First-principles data

weberite-type Ag₂NiGaF₇; r2SCAN+U; net moment 0.00 μB per atom
KMoCl5 (space group C2/c); r2SCAN+U+rVV10; net moment 0.00 μB per atom
spinel cadmium dichromium tetraoxide (space group Fd-3m); r2SCAN+U; net moment 0.86 μB per atom
CoIrF₆ (space group R-3); r2SCAN+U; net moment 0.00 μB per atom
Na₂MnSnTe₄ (space group P-4); r²SCAN (remark: doubtful: it relaxed to a cell whose proportions differ from the given one's by over 8%); net moment 0.00 μB per atom
Pu₂ZnSi₃ (space group Fmmm); r²SCAN; net moment 0.00 μB per atom
Na₂Ga₂GeS₆ (space group Fdd2); r2SCAN+rVV10; net moment 0.00 μB per atom
CrGaSe3 (space group P21/m), sheet, 1 layer; r²SCAN; net moment 0.60 μB per atom
Ni₃Rh₂Te₈ (space group C2/m); r²SCAN; net moment 0.00 μB per atom
TaMo₃O₈ (space group R-3), in the TaRu₃O₈ lattice; r²SCAN; net moment 0.58 μB per atom
PtNi4 (space group I4/m), +1.6% biaxial strain in the (001) plane; LDA; net moment 0.56 μB per atom
TaNiPt14 (space group P4/mmm); r²SCAN; net moment 0.00 μB per atom
NbVBr₆ (space group I4/mmm); GGA-PBEsol; net moment 0.00 μB per atom
UCu2P2 (space group P-3m1); r²SCAN; net moment 0.00 μB per atom
W₂RuB₆ (space group Cmcm); r²SCAN; net moment 0.00 μB per atom
zirconium triselenide (ZrSe₃) (space group P2₁/m); r2SCAN+rVV10; net moment 0.00 μB per atom
GeV₂S₄ (space group Fd-3m); r²SCAN; net moment 0.00 μB per atom
Pd₈Ni₃Pt (space group P1); r²SCAN; net moment 0.49 μB per atom
Sn₂Te₃O₈ (space group Cmcm); r²SCAN; net moment 0.00 μB per atom
Na₂MnTeO₆ (space group R3), FM; M08-HX; net moment 0.30 μB per atom
NiHfSe₄ (space group Pnma); r2SCAN+rVV10; net moment 0.00 μB per atom
NiFe₂GaTe₂ (space group P6₃/mmc); r²SCAN; net moment 0.00 μB per atom
C16H11Cl2CuN3O2 (space group P-1); r2SCAN+rVV10; net moment 0.00 μB per atom
Mg₂Zr₂Zn (space group I4/mmm); r²SCAN; net moment 0.00 μB per atom
CrFeGaC (space group P-3m1); r²SCAN; net moment 0.00 μB per atom
BaCu₃Mn₄O₁₂ (space group Im-3); r2SCAN+U; net moment 0.00 μB per atom
La₈IrAg₂ (space group C2/m); r²SCAN; net moment 0.07 μB per atom
Co2(OH)3Cl (space group C2/m); r2SCAN+U; net moment 0.33 μB per atom
Co₂Pt₄AuPd (space group P4mm); MS1; net moment 0.68 μB per atom
Zr₃Si₂ (space group P4/mbm); r²SCAN; net moment 0.00 μB per atom
Cr2Rh3Ir4 (space group C2/m); r²SCAN; net moment 0.00 μB per atom
vanadium(II) sulfide (VS) (space group P6₃mc), 90° spin spiral; WC; net moment 0.00 μB per atom